{"compound": "AuBiO2", "space_group": "No. 11", "system": "gap: HSE06", "method": "Meep, on r²SCAN with the gap of HSE06", "two-pitch best-focus delta of the mask [nm]": 6.6, "image contrast of the mask's dense lines [%]": 99.1}